Computed values

According to r²SCAN, Zr<sub>3</sub>Pd<sub>4</sub>Bi<sub>4</sub> (I-42m) (at a temperature of 300 K) has a lattice thermal conductivity κ<sub>L</sub> of 6.3 W/m-K, a κ<sub>lat</sub> without phonon-isotope scattering of 6.3 W/m-K, a lattice contribution to the thermal conductivity with 100 nm grains of 2.7 W/m-K, a thermal diffusivity due to phonons of 3.8 mm²/s, a volumetric specific heat at constant volume of 1.64 MJ/(m³ K) and a heat-capacity-weighted anharmonic phonon linewidth as a percentage of frequency of 0.70.

At the r²SCAN level, La2MnZnAs2O2 (P-4m2) (at 600 K) shows a lattice thermal conductivity κ<sub>L</sub> of 3.7 W/m-K, a κ<sub>lat</sub> without phonon-isotope scattering of 3.7 W/m-K, a lattice contribution to the thermal conductivity with 100 nm grains of 2.8 W/m-K, a thermal diffusivity due to phonons of 1.8 mm²/s, a volumetric specific heat at constant volume of 2.11 MJ/(m³ K) and a heat-capacity-weighted anharmonic phonon linewidth as a percentage of frequency of 3.3.

At the r²SCAN+rVV10 level, RbCdCl3 (Pnma) (at 300 K) shows a lattice contribution to the thermal conductivity parallel to a of 0.71 W/m-K, a lattice thermal conductivity along the b axis of 1.3 W/m-K and a c-axis lattice thermal conductivity of 0.68 W/m-K.

At the r²SCAN level, PbTi<sub>3</sub>O<sub>7</sub> (P2<sub>1</sub>/m) (at a temperature of 300 K) shows a lattice thermal conductivity κ<sub>L</sub> of 2.8 W/m-K, a κ<sub>lat</sub> without phonon-isotope scattering of 2.8 W/m-K, a lattice contribution to the thermal conductivity with 100 nm grains of 2.3 W/m-K, a thermal diffusivity due to phonons of 1.1 mm²/s, a volumetric specific heat at constant volume of 2.62 MJ/(m³ K) and a heat-capacity-weighted anharmonic phonon linewidth as a percentage of frequency of 4.1.

At the r²SCAN level, Eu<sub>3</sub>(BO<sub>3</sub>)<sub>2</sub> (C2/c) (at a temperature of 300 K) shows a lattice thermal conductivity κ<sub>L</sub> of 2.7 W/m-K, a κ<sub>lat</sub> without phonon-isotope scattering of 2.8 W/m-K, a lattice contribution to the thermal conductivity with 100 nm grains of 2.0 W/m-K, a thermal diffusivity due to phonons of 1.2 mm²/s, a volumetric specific heat at constant volume of 2.18 MJ/(m³ K) and a heat-capacity-weighted anharmonic phonon linewidth as a percentage of frequency of 2.4.

At the r²SCAN level, EuBi<sub>2</sub>O<sub>4</sub>Br (P4/mmm) (at a temperature of 300 K) shows a lattice thermal conductivity κ<sub>L</sub> of 7.5 W/m-K, a κ<sub>lat</sub> without phonon-isotope scattering of 7.6 W/m-K, a lattice contribution to the thermal conductivity with 100 nm grains of 5.3 W/m-K, a thermal diffusivity due to phonons of 3.7 mm²/s, a volumetric specific heat at constant volume of 2.02 MJ/(m³ K) and a heat-capacity-weighted anharmonic phonon linewidth as a percentage of frequency of 2.4.

According to r²SCAN+U, inverse trirutile Cr<sub>2</sub>TeO<sub>6</sub> (at a temperature of 300 K) has a lattice contribution to the thermal conductivity parallel to a of 38 W/m-K, a lattice thermal conductivity along the b axis of 38 W/m-K and a c-axis lattice thermal conductivity of 51 W/m-K.

At the r²SCAN+U level, MnGa2TeO8 (Cmmm) (at 600 K) shows a lattice thermal conductivity κ<sub>L</sub> of 10 W/m-K, a κ<sub>lat</sub> without phonon-isotope scattering of 10 W/m-K, a lattice contribution to the thermal conductivity with 100 nm grains of 7.2 W/m-K, a thermal diffusivity due to phonons of 2.8 mm²/s, a volumetric specific heat at constant volume of 3.68 MJ/(m³ K) and a heat-capacity-weighted anharmonic phonon linewidth as a percentage of frequency of 2.1.

At the r²SCAN level, Ca<sub>2</sub>BeSi<sub>2</sub>O<sub>7</sub> (P-42<sub>1</sub>m) (at a temperature of 300 K) shows a lattice contribution to the thermal conductivity parallel to a of 3.8 W/m-K, a lattice thermal conductivity along the b axis of 3.8 W/m-K and a c-axis lattice thermal conductivity of 3.0 W/m-K.

At the r²SCAN level, MgInAlS4 (I-4) (at 600 K) shows a lattice contribution to the thermal conductivity parallel to a of 3.3 W/m-K, a lattice thermal conductivity along the b axis of 3.3 W/m-K and a c-axis lattice thermal conductivity of 4.2 W/m-K.

According to r²SCAN+rVV10, Mg<sub>3</sub>SnTe<sub>4</sub> (P2/c) (at a temperature of 300 K) has a lattice thermal conductivity κ<sub>L</sub> of 1.5 W/m-K, a κ<sub>lat</sub> without phonon-isotope scattering of 1.5 W/m-K, a lattice contribution to the thermal conductivity with 100 nm grains of 1.1 W/m-K, a thermal diffusivity due to phonons of 1.1 mm²/s, a volumetric specific heat at constant volume of 1.45 MJ/(m³ K) and a heat-capacity-weighted anharmonic phonon linewidth as a percentage of frequency of 8.0.

At the r²SCAN level, Ga<sub>2</sub>S<sub>3</sub> (digallium trisulfide) (Imm2) (at a temperature of 600 K) shows a lattice contribution to the thermal conductivity parallel to a of 9.4 W/m-K, a lattice thermal conductivity along the b axis of 4.7 W/m-K and a c-axis lattice thermal conductivity of 4.2 W/m-K.

At the r²SCAN+rVV10 level, Rb2Ge2S5 (C2/c) (at 300 K) shows a lattice thermal conductivity κ<sub>L</sub> of 0.39 W/m-K, a κ<sub>lat</sub> without phonon-isotope scattering of 0.39 W/m-K, a lattice contribution to the thermal conductivity with 100 nm grains of 0.35 W/m-K, a thermal diffusivity due to phonons of 0.30 mm²/s, a volumetric specific heat at constant volume of 1.32 MJ/(m³ K) and a heat-capacity-weighted anharmonic phonon linewidth as a percentage of frequency of 3.8.

According to r²SCAN, quartz-type gallium(III) arsenate (at a temperature of 600 K) has a lattice contribution to the thermal conductivity parallel to a of 1.6 W/m-K, a lattice thermal conductivity along the b axis of 1.6 W/m-K and a c-axis lattice thermal conductivity of 2.8 W/m-K.

At the r²SCAN level, Ra<sub>2</sub>ScO<sub>3</sub>F (I4mm) (at a temperature of 300 K) shows a lattice thermal conductivity κ<sub>L</sub> of 4.4 W/m-K, a κ<sub>lat</sub> without phonon-isotope scattering of 4.4 W/m-K, a lattice contribution to the thermal conductivity with 100 nm grains of 2.8 W/m-K, a thermal diffusivity due to phonons of 2.1 mm²/s, a volumetric specific heat at constant volume of 2.05 MJ/(m³ K) and a heat-capacity-weighted anharmonic phonon linewidth as a percentage of frequency of 2.8.

At the r²SCAN level, Sr2TmSbO6 (P21/c) (at 600 K) shows a lattice thermal conductivity κ<sub>L</sub> of 2.0 W/m-K, a κ<sub>lat</sub> without phonon-isotope scattering of 2.0 W/m-K, a lattice contribution to the thermal conductivity with 100 nm grains of 1.7 W/m-K, a thermal diffusivity due to phonons of 0.72 mm²/s, a volumetric specific heat at constant volume of 2.83 MJ/(m³ K) and a heat-capacity-weighted anharmonic phonon linewidth as a percentage of frequency of 5.5.

According to r²SCAN, LuZnPO (R-3m) (at a temperature of 300 K) has a lattice thermal conductivity κ<sub>L</sub> of 6.3 W/m-K, a κ<sub>lat</sub> without phonon-isotope scattering of 6.4 W/m-K, a lattice contribution to the thermal conductivity with 100 nm grains of 3.9 W/m-K, a thermal diffusivity due to phonons of 2.7 mm²/s, a volumetric specific heat at constant volume of 2.30 MJ/(m³ K) and a heat-capacity-weighted anharmonic phonon linewidth as a percentage of frequency of 2.0.

At the r²SCAN level, tetragonal strontium molybdate(VI) (at a temperature of 600 K) shows a lattice thermal conductivity κ<sub>L</sub> of 2.0 W/m-K, a κ<sub>lat</sub> without phonon-isotope scattering of 2.1 W/m-K, a lattice contribution to the thermal conductivity with 100 nm grains of 1.8 W/m-K, a thermal diffusivity due to phonons of 0.79 mm²/s, a volumetric specific heat at constant volume of 2.59 MJ/(m³ K) and a heat-capacity-weighted anharmonic phonon linewidth as a percentage of frequency of 4.4.

According to r²SCAN, ordered Mg<sub>0.5</sub>Hg<sub>0.5</sub>SiAs<sub>2</sub> (I-4) (at a temperature of 600 K) has a lattice thermal conductivity κ<sub>L</sub> of 1.6 W/m-K, a κ<sub>lat</sub> without phonon-isotope scattering of 1.6 W/m-K, a lattice contribution to the thermal conductivity with 100 nm grains of 1.1 W/m-K, a thermal diffusivity due to phonons of 0.94 mm²/s, a volumetric specific heat at constant volume of 1.70 MJ/(m³ K) and a heat-capacity-weighted anharmonic phonon linewidth as a percentage of frequency of 3.3.

According to r²SCAN+rVV10, SbBO<sub>3</sub> (P2<sub>1</sub>/c) (at a temperature of 300 K) has a lattice thermal conductivity κ<sub>L</sub> of 2.0 W/m-K, a κ<sub>lat</sub> without phonon-isotope scattering of 2.0 W/m-K, a lattice contribution to the thermal conductivity with 100 nm grains of 1.7 W/m-K, a thermal diffusivity due to phonons of 0.95 mm²/s, a volumetric specific heat at constant volume of 2.09 MJ/(m³ K) and a heat-capacity-weighted anharmonic phonon linewidth as a percentage of frequency of 3.5.

At the r²SCAN level, wurtzite ZnS (P63mc) (at 300 K) shows a lattice contribution to the thermal conductivity parallel to a of 36 W/m-K, a lattice thermal conductivity along the b axis of 36 W/m-K and a c-axis lattice thermal conductivity of 38 W/m-K. In the lab, ZnS (phase not stated) shows a thermal conductivity of 26.5 W/(m K) (273 K). In the lab, ZnS (wurtzite, P63mc) shows a thermal conductivity of 27 W/(m K) (in the basal plane).

At the r²SCAN level, Sr2Zr3O8 (C2/m) (at 600 K) shows a lattice contribution to the thermal conductivity parallel to a of 2.7 W/m-K, a lattice thermal conductivity along the b axis of 3.5 W/m-K and a c-axis lattice thermal conductivity of 3.9 W/m-K.

At the r²SCAN level, MgIrO<sub>4</sub> (Pnc2) (at a temperature of 600 K) shows a lattice thermal conductivity κ<sub>L</sub> of 9.3 W/m-K, a κ<sub>lat</sub> without phonon-isotope scattering of 9.3 W/m-K, a lattice contribution to the thermal conductivity with 100 nm grains of 6.4 W/m-K, a thermal diffusivity due to phonons of 2.6 mm²/s, a volumetric specific heat at constant volume of 3.55 MJ/(m³ K) and a heat-capacity-weighted anharmonic phonon linewidth as a percentage of frequency of 2.1.

At the r²SCAN+U level, NiV<sub>2</sub>O<sub>6</sub> (nickel(II) metavanadate) (P-1) (at a temperature of 600 K) shows a lattice thermal conductivity κ<sub>L</sub> of 3.2 W/m-K, a κ<sub>lat</sub> without phonon-isotope scattering of 3.2 W/m-K, a lattice contribution to the thermal conductivity with 100 nm grains of 2.8 W/m-K, a thermal diffusivity due to phonons of 0.93 mm²/s, a volumetric specific heat at constant volume of 3.45 MJ/(m³ K) and a heat-capacity-weighted anharmonic phonon linewidth as a percentage of frequency of 3.7.

At the r²SCAN level, Sm<sub>2</sub>(CN<sub>2</sub>)<sub>3</sub> (C2/m) (at a temperature of 300 K) shows a lattice contribution to the thermal conductivity parallel to a of 5.7 W/m-K, a lattice thermal conductivity along the b axis of 6.9 W/m-K and a c-axis lattice thermal conductivity of 11 W/m-K.

According to r²SCAN, cotunnite HfO2 (Pnma) (at 600 K) has a lattice contribution to the thermal conductivity parallel to a of 4.1 W/m-K, a lattice thermal conductivity along the b axis of 4.7 W/m-K and a c-axis lattice thermal conductivity of 3.3 W/m-K.

At the r²SCAN level, LiBiPd<sub>2</sub>O<sub>4</sub> (P4/nmm) (at a temperature of 300 K) shows a lattice contribution to the thermal conductivity parallel to a of 16 W/m-K, a lattice thermal conductivity along the b axis of 16 W/m-K and a c-axis lattice thermal conductivity of 7.2 W/m-K.

At the r²SCAN+rVV10 level, Ba<sub>2</sub>Bi<sub>2</sub>O<sub>2</sub>Se<sub>3</sub> (C2/m) (at a temperature of 300 K) shows a lattice thermal conductivity κ<sub>L</sub> of 1.7 W/m-K, a κ<sub>lat</sub> without phonon-isotope scattering of 1.7 W/m-K, a lattice contribution to the thermal conductivity with 100 nm grains of 1.3 W/m-K, a thermal diffusivity due to phonons of 1.1 mm²/s, a volumetric specific heat at constant volume of 1.47 MJ/(m³ K) and a heat-capacity-weighted anharmonic phonon linewidth as a percentage of frequency of 3.0.

According to r²SCAN, Mg<sub>5</sub>CdS<sub>6</sub> (C2/m) (at a temperature of 600 K) has a lattice contribution to the thermal conductivity parallel to a of 2.4 W/m-K, a lattice thermal conductivity along the b axis of 2.4 W/m-K and a c-axis lattice thermal conductivity of 2.5 W/m-K.

At the r²SCAN+rVV10 level, beta-selenious anhydride (at a temperature of 300 K) shows a lattice contribution to the thermal conductivity parallel to a of 3.3 W/m-K, a lattice thermal conductivity along the b axis of 1.3 W/m-K and a c-axis lattice thermal conductivity of 1.0 W/m-K.

At the r²SCAN level, Gd<sub>3</sub>NiAlS<sub>7</sub> (P6<sub>3</sub>) (at a temperature of 600 K) shows a lattice thermal conductivity κ<sub>L</sub> of 1.0 W/m-K, a κ<sub>lat</sub> without phonon-isotope scattering of 1.0 W/m-K, a lattice contribution to the thermal conductivity with 100 nm grains of 0.85 W/m-K, a thermal diffusivity due to phonons of 0.53 mm²/s, a volumetric specific heat at constant volume of 1.95 MJ/(m³ K) and a heat-capacity-weighted anharmonic phonon linewidth as a percentage of frequency of 4.6.

At the r²SCAN level, BaGaAsO (P6<sub>3</sub>mc) (at a temperature of 600 K) shows a lattice contribution to the thermal conductivity parallel to a of 3.5 W/m-K, a lattice thermal conductivity along the b axis of 3.5 W/m-K and a c-axis lattice thermal conductivity of 1.8 W/m-K.